Calculated properties

- rhombohedral CrV₃(PO₄)₆ (space group R3, #146): r2SCAN+U saturation magnetization 0.082 T
- tetragonal K₂CaNpF₈ (space group I4̄m2, #119): DFT-r2SCAN saturation magnetization 0.19 T
- cubic Ba₂NiPaO₆ (space group Fm3̄m, #225): r2SCAN+U saturation magnetization 0.080 T, Fermi-level spin polarization 100 %
- D03 Fe₃Ga: DFT-r2SCAN saturation magnetization 1.84 T, Fermi-level spin polarization -72 %
- hexagonal Ni₂Mo₃O₈ (space group P6₃mc, #186): r2SCAN+U saturation magnetization 0.33 T
- SrLaNi10 (space group Pmmm): DFT-r2SCAN saturation magnetization 0.29 T, Fermi-level spin polarization -61 %
- rhombohedral Sr₂NiRh₃ (space group R3̄m, #166): DFT-r2SCAN saturation magnetization 0.014 T, Fermi-level spin polarization -15 %
- triclinic C₁₂H₄₄Cl₂MnN₈O₁₀ (space group P1̄, #2): r2SCAN+U+rVV10 saturation magnetization 0.088 T